First-principles data

Mn2Ta Laves phase was studied in HSE06, where its Ta spin magnetic moment m_s equals 0.15 μ_B and its Mn spin magnetic moment m_s equals 3.88 μ_B.